According to PBEsol+U, Ba2ZnTeO6 [Fm-3m] has a cell volume (Z = 4) of 526.9 Å³.

At the GGA-PBEsol level, AgBa<sub>2</sub>TlI<sub>6</sub> [R3, no. 146] shows a cell volume V (hexagonal axes) of 1320 Å³ and a number of formula units Z of 3.

According to GGA-PBEsol, Cd2Hg3S3Se2 [R3m] has a volume of the conventional unit cell (hexagonal axes, 30 atoms) of 798.3 Å³ and a volume per atom of 26.61 Å³.

According to GGA-PBEsol, Fe6NO [R-3] has a volume of the conventional unit cell (hexagonal axes) of 234.4 Å³, a number of atoms in the cell of 24 and a volume per atom of 9.766 Å³.

According to HSE, CaMg<sub>5</sub>As<sub>4</sub> [P-3m1, no. 164] has a volume of the conventional unit cell (Z = 1) of 222.7 Å³.

According to r²SCAN, CdZnSSe [P3m1, no. 156] has a conventional cell volume of 96.26 Å³, a number of formula units Z of 1 and a volume per atom of 24.06 Å³.

At the PET-MAD-S 1.6+D3(BJ) (machine-learned potential) level, Mo<sub>4</sub>S<sub>5</sub>Se<sub>3</sub> [Pm, no. 6] shows a cell volume of 227.0 Å³ and a number of formula units Z of 1.

At the r²SCAN level, Zr<sub>4</sub>Cu<sub>2</sub>S [C2/m, no. 12] shows a unit cell volume (14 atoms) of 264.2 Å³.